DFT results

r2SCAN+rVV10 gives tetragonal Cs$_4$(SH)$_2$Se (I4/mmm, tetragonal) a m$_h$* (ab plane) of 4.9 m0.

r2SCAN+rVV10 gives rhombohedral RbLuS$_2$ (R-3m, rhombohedral) a m$_h$* (ab plane) of 0.57 m0 and a hole mass parallel to the c-axis of 4.6 m0.

r2SCAN+U predicts that tetragonal NiRhTeO$_6$ (P4$_2$nm, tetragonal) has a m$_h$* (ab plane) of 2.0 m0 and a hole mass parallel to the c-axis of 17 m0.

r2SCAN+rVV10 gives NaLiBa2Br6 (P21/c) a m* of holes at 12° from the a-axis of 1.2 m0, a hole effective mass along the b axis of 3.4 m0 and a hole effective mass at 12 degrees from the direction perpendicular to the ab plane of 3.8 m0.

r2SCAN+rVV10 gives triclinic C$_8$H$_{11}$N$_3$O$_4$Zn (P-1, triclinic) an effective mass of holes in the [111] direction of 2.2 m0 and an effective mass of holes at an angle of 9° to [1−11] of 42 m0.

r²SCAN gives monoclinic Ca$_3$Cu$_3$(AsO$_4$)$_4$ (C2, monoclinic) a hole effective mass along the b axis of 1.9 m0.

r2SCAN+rVV10 gives triclinic KCu$_2$TcCl$_8$ (P-1, triclinic) an effective mass of holes at an angle of 11° to [10−1] of 3.6 m0, a m* of holes at 19° from the a-axis of 13 m0 and a hole effective mass perpendicular to the ac plane of 35 m0.

r2SCAN+rVV10 gives monoclinic C$_2$H$_8$Cl$_5$Hg$_2$N (P2$_1$/c, monoclinic) a m$_h$ at 5° to [001] of 1.7 m0, a hole effective mass along the b axis of 3.7 m0 and a m$_h$* (5° from a*) of 5.9 m0.

r²SCAN predicts that Ag3Sc3ZrSe8 (R-3m) has a m$_h$* (ab plane) of 0.29 m0 and a hole mass parallel to the c-axis of 0.90 m0.

r²SCAN predicts that rhombohedral Y$_3$RuO$_6$ (R-3, rhombohedral) has a m$_h$* (ab plane) of 22 m0 and a hole mass parallel to the c-axis of 16 m0.

r2SCAN+rVV10 predicts that Cu2InAlTe4 (I-42m) has a m$_h$* (ab plane) of 0.50 m0 and a hole mass parallel to the c-axis of 0.51 m0.

r2SCAN+rVV10 predicts that C12H18NiO4 (P-1) has a m* of holes at 9° from the a-axis of 1.7 m0 and a m$_h$ at 7° to [001] of 5.4 m0.

r²SCAN gives orthorhombic PbZrO$_3$ (Pba2, orthorhombic) a hole effective mass along the b axis of 0.71 m0, a hole mass along the a-axis of 0.85 m0 and a hole mass parallel to the c-axis of 1.0 m0.

r²SCAN gives PbGaTaO5 (C2/c) a m$_h$* (13° from a*) of 0.53 m0, a hole effective mass along the b axis of 0.65 m0 and a m$_h$ at 13° to [001] of 2.1 m0.

r2SCAN+rVV10 predicts that triclinic C$_{18}$H$_{20}$N$_4$O$_8$ (P-1, triclinic) has a hole mass parallel to the c-axis of 1.9 m0 and an effective hole mass m$_h$ along the reciprocal axis a* of 14 m0.

r2SCAN+rVV10 gives hexagonal CsSb$_4$O$_6$I (P6/mmm, hexagonal) a m$_h$* (ab plane) of 0.60 m0 and a hole mass parallel to the c-axis of 6.8 m0.

r2SCAN+rVV10 predicts that monoclinic Cs$_3$Y$_2$PuSe$_6$ (C2/m, monoclinic) has a hole effective mass along the b axis of 26 m0 and a hole mass along the a-axis of 38 m0.

r²SCAN gives orthorhombic Sr$_2$BeHfS$_5$ (Cmc2$_1$, orthorhombic) a hole mass parallel to the c-axis of 1.2 m0, a hole mass along the a-axis of 1.5 m0 and a hole effective mass along the b axis of 2.0 m0.

r²SCAN gives Sr2ScNpO6 (P21/c) a m$_h$* (19° from a*) of 5.1 m0 and a hole effective mass along the b axis of 6.0 m0.

r²SCAN predicts that monoclinic RhAs$_2$ (P2$_1$/c, monoclinic) has a m$_h$* (2° from a*) of 0.24 m0, a m$_h$ at 2° to [001] of 0.86 m0 and a hole effective mass along the b axis of 0.98 m0.

r²SCAN predicts that K3PrPm2O6 (C2/m) has a m* of holes at 2° from the a-axis of 2.3 m0, a hole effective mass along the b axis of 2.4 m0 and a hole effective mass at 2 degrees from the direction perpendicular to the ab plane of 8.4 m0.

r2SCAN+rVV10 predicts that C30H20Cl2 (P-1) has an effective mass of holes at an angle of 22° to [10−1] of 1.9 m0 and an effective mass of holes at an angle of 7° to [01−1] of 4.6 m0.

r2SCAN+rVV10 predicts that orthorhombic SrLa$_2$Te$_4$ (Imma, orthorhombic) has a hole effective mass along the b axis of 0.83 m0, a hole mass parallel to the c-axis of 1.6 m0 and a hole mass along the a-axis of 2.2 m0.

r²SCAN gives trigonal RbIrCdH$_6$ (P312, trigonal) a m$_h$* (ab plane) of 1.5 m0 and a hole mass parallel to the c-axis of 5.4 m0.